Calculated properties

compound  space group  functional  remark  result  measured
C16H18Cu4I4N6  P-1  r2SCAN+rVV10  -  E above hull 229 meV per atom; cohesive energy E_c 4.56 eV per atom; calculated density 2.97 g cm⁻³; formation energy E_f calculated with spin–orbit coupling (SOC) -0.043 eV per atom  -
C10H12CuN4O4  P21/c  r2SCAN+rVV10  -  E above hull 228 meV per atom; cohesive energy E_c 4.80 eV per atom; calculated density 1.82 g cm⁻³  -
Cu2CaRb3F9  C2  r2SCAN+U  -  E above hull 15 meV per atom; calculated density 4.36 g cm⁻³  -
rhodium orthophosphate  Imma  DFT (r2SCAN)  -  E above hull 0.0 meV per atom; cohesive energy E_c 5.09 eV per atom; calculated density 4.48 g cm⁻³  -
Au2LiF8  C2/m  r2SCAN+rVV10  -  E above hull 50 meV per atom; cohesive energy E_c 2.99 eV per atom; calculated density 6.62 g cm⁻³; formation energy E_f calculated with spin–orbit coupling (SOC) -1.533 eV per atom  -
Ba2SrPuO6  P21/c  DFT (r2SCAN)  -  E above hull 0.0 meV per atom; cohesive energy E_c 5.69 eV per atom; calculated density 6.80 g cm⁻³; formation energy E_f calculated with spin–orbit coupling (SOC) -3.122 eV per atom  Ba2SrPuO6 (phase not stated): formation enthalpy -3023.3 kJ/mol (single crystal, 298.15 K)
Y6Cu2Ag  Immm  DFT (r2SCAN)  -  E above hull 28 meV per atom; cohesive energy E_c 4.08 eV per atom; calculated density 5.48 g cm⁻³  -
lithium yttrium bromide  C2  r2SCAN+rVV10  -  E above hull 3 meV per atom; cohesive energy E_c 3.70 eV per atom; calculated density 3.82 g cm⁻³  -
Ho2Cu(SO4)2(TeO3)2  P-1  DFT (r2SCAN)  4f levels left out  E above hull 0.0 meV per atom; calculated density 5.62 g cm⁻³; net non-4f magnetic moment 0.00 μB per formula unit; formation energy E_f calculated with spin–orbit coupling (SOC) -1.991 eV per atom  -
Bi2KCs5  P-6m2  r2SCAN+rVV10  -  E above hull 24 meV per atom; cohesive energy E_c 1.76 eV per atom; calculated density 4.30 g cm⁻³; formation energy E_f calculated with spin–orbit coupling (SOC) -0.516 eV per atom  -
In3Pb2SbS8  R3m  r2SCAN+rVV10  -  E above hull 84 meV per atom; cohesive energy E_c 3.57 eV per atom; calculated density 5.01 g cm⁻³; formation energy E_f calculated with spin–orbit coupling (SOC) -0.567 eV per atom  -
TcMgAcO6  P312  DFT (r2SCAN)  -  E above hull 50 meV per atom; cohesive energy E_c 5.60 eV per atom; calculated density 5.96 g cm⁻³; formation energy E_f calculated with spin–orbit coupling (SOC) -2.430 eV per atom  -
Ga2ZnTeSe3  P1  r2SCAN+rVV10  -  E above hull 13 meV per atom; cohesive energy E_c 3.29 eV per atom; calculated density 5.33 g cm⁻³; formation energy E_f calculated with spin–orbit coupling (SOC) -0.666 eV per atom  -
PaNdSe4  C2/m  r2SCAN+rVV10  4f levels left out  E above hull 62 meV per atom; calculated density 6.09 g cm⁻³  -
C17H15BrO4  P-1  r2SCAN+rVV10  -  E above hull 231 meV per atom; cohesive energy E_c 5.04 eV per atom; calculated density 1.63 g cm⁻³  -
UCrBaO6  C2  r2SCAN+U  -  E above hull 113 meV per atom; calculated density 6.05 g cm⁻³  -
TlPbCeBr6  P-31c  r2SCAN+U  -  E above hull 28 meV per atom; calculated density 4.75 g cm⁻³  -
FrYZnSe3  Cmcm  r2SCAN+rVV10  -  E above hull 0.0 meV per atom; calculated density 5.60 g cm⁻³; formation energy E_f calculated with spin–orbit coupling (SOC) -1.643 eV per atom  -
α-sodium manganese(III) oxide  -  r2SCAN+U  -  E above hull 0.0 meV per atom; calculated density 4.23 g cm⁻³  NaMnO2 (β, Pmmn): density 4.2 g/cm³
Na2HPO3·5H2O  Pmn21  r2SCAN+rVV10  -  E above hull 10 meV per atom; cohesive energy E_c 3.85 eV per atom; calculated density 1.77 g cm⁻³  -
AuYRaSe3  Cmcm  r2SCAN+rVV10  -  E above hull 5 meV per atom; cohesive energy E_c 4.71 eV per atom; calculated density 7.59 g cm⁻³; formation energy E_f calculated with spin–orbit coupling (SOC) -1.715 eV per atom  -
Ti7HfBa8O24  I4mm  DFT (r2SCAN)  -  E above hull 6 meV per atom; cohesive energy E_c 6.52 eV per atom; calculated density 6.31 g cm⁻³; formation energy E_f calculated with spin–orbit coupling (SOC) -3.433 eV per atom  -
AuRh2Ba6  P-31m  DFT (r2SCAN)  -  E above hull 13 meV per atom; cohesive energy E_c 3.29 eV per atom; calculated density 5.20 g cm⁻³; formation energy E_f calculated with spin–orbit coupling (SOC) -0.332 eV per atom  -
strontium selenate  P21/c  DFT (r2SCAN)  -  E above hull 0.0 meV per atom; cohesive energy E_c 4.47 eV per atom; calculated density 4.38 g cm⁻³  density 4.25 g/cm³